Computed values

Task: estimate the PBEsol result for LaAlPb in I4_1md, tetragonal.
Answer: volume of the unit cell (Z = 4) 326.2 Å³ and volume per atom 27.18 Å³

Task: estimate the PBEsol result for MnFe3Co2Ni4 in Pmm2 (remark: doubtful).
Answer: cell volume V 105.7 Å³ and number of formula units Z 1

Task: estimate the rVV10 result for TiCu4Al3 in I4/mmm, tetragonal.
Answer: cell volume V (Z = 2) 221.2 Å³

Q: What does r2SCAN give for Y4Ag in I4/m?
A: The unit cell volume (10 atoms) is 297.3 Å³.

Q: What does HSE06 give for Al(SO4)F in P212121?
A: The volume of the conventional unit cell (28 atoms) is 325.9 Å³.

Task: estimate the SevenNet-l3i5 (machine-learned potential) result for BaNb4O6 in P4/mmm, tetragonal.
Answer: unit cell volume 150.0 Å³ and number of formula units Z 1

Task: estimate the PET-OMAD-S+D3(BJ) (machine-learned potential) result for In3GaTeSeS2 in Pm (remark: doubtful: it relaxed to a cell whose proportions differ from the given one's by over 8%).
Answer: cell volume 183.9 Å³ and number of formula units Z 1

Task: estimate the r2SCAN result for LaMgSi in I4_1md, tetragonal.
Answer: cell volume 307.7 Å³, number of atoms in the cell 12 and volume per atom 25.64 Å³

Task: estimate the AM05 result for MgTiCu4In2 in P4/mmm, tetragonal.
Answer: volume of the unit cell 120.4 Å³ and number of atoms in the cell 8

Q: What does PET-OMAD-S (machine-learned potential) give for AlGa11 in Cm, monoclinic?
A: The volume of the unit cell is 514.9 Å³, the number of formula units Z is 2 and the volume per atom is 21.45 Å³.

Q: What does r2SCAN+U give for VMoF5 in C2/c, monoclinic?
A: The conventional cell volume is 485.2 Å³ and the number of formula units Z is 4.

Q: What does r2SCAN give for NbMnC in P4/nmm?
A: The unit cell volume (Z = 2) is 74.16 Å³.

Q: What does HSE06 give for Rb2AuBi in Cmcm, orthorhombic?
A: The cell volume (Z = 4) is 646.2 Å³.

Task: estimate the r2SCAN+rVV10 result for Hg3ZnS4 in P-43m, cubic.
Answer: unit cell volume 190.9 Å³, number of atoms in the cell 8 and volume per atom 23.86 Å³

Task: estimate the r2SCAN result for Al5O6(AsO4) in P-1.
Answer: cell volume 309.4 Å³ and number of atoms in the cell 32

Q: What does r2SCAN give for RuZnSn in Cmcm, orthorhombic?
A: The conventional cell volume (12 atoms) is 193.4 Å³.

Task: estimate the PBEsol+D3(BJ) result for BiF3 in P6_3/mmc, hexagonal.
Answer: unit cell volume (Z = 2) 100.3 Å³ and volume per atom 12.54 Å³

Q: What does HSE06+D3 give for PbBiO2Br in Cmcm, orthorhombic?
A: The unit cell volume is 394.0 Å³, the number of atoms in the cell is 20 and the volume per atom is 19.70 Å³.

Q: What does HSE06 give for Bi2Pa2NpHfO12 in C2/m, monoclinic?
A: The cell volume V is 469.4 Å³ and the number of atoms in the cell is 36.

Task: estimate the r2SCAN+D3(BJ) result for α-Sn in Fd-3m.
Answer: cell volume V 278.8 Å³ and number of atoms in the cell 8

Q: What does r2SCAN+SOC give for ZrMo2C2 in Immm, orthorhombic?
A: The unit cell volume (10 atoms) is 134.4 Å³ and the volume per atom is 13.44 Å³.

Task: estimate the r2SCAN result for L12 HfRh3.
Answer: unit-cell volume (4 atoms) 60.04 Å³

Q: What does PBE give for Sn3SiO8 in Immm, orthorhombic?
A: The cell volume V is 279.1 Å³ and the number of formula units Z is 2.

Task: estimate the PBEsol result for FrAu3Se2 in C2/m.
Answer: unit cell volume (12 atoms) 363.5 Å³

Task: estimate the r2SCAN result for Cs3Pb2(CO3)3I in C2/m.
Answer: unit cell volume (Z = 4) 1593 Å³

Task: estimate the PET-OMAD-S (machine-learned potential) result for HfWSi2C4 in P3m1, trigonal.
Answer: cell volume 97.55 Å³ and number of atoms in the cell 8

Task: estimate the r2SCAN+U result for Li3Al2VO6 in C2/m, monoclinic.
Answer: volume of the unit cell (Z = 2) 201.4 Å³

Task: estimate the r2SCAN+rVV10 result for CuAu3S4 in C2/m, monoclinic.
Answer: unit cell volume 326.1 Å³ and number of atoms in the cell 16

Task: estimate the PET-OMat-S (machine-learned potential) result for La3Au3Al5Ga in Cm, monoclinic.
Answer: cell volume V (Z = 2) 543.0 Å³

Task: estimate the GAM result for perovskite Ti3AlC.
Answer: cell volume V (5 atoms) 71.50 Å³

Task: estimate the SevenNet-l3i5 (machine-learned potential) result for Hg2Ga3AlIn2 in Immm, orthorhombic.
Answer: unit cell volume 371.2 Å³ and number of formula units Z 2

Task: estimate the HSE12s result for Ti3Ag2NiGaAl2 in Amm2.
Answer: conventional cell volume (18 atoms) 279.5 Å³ and volume per atom 15.53 Å³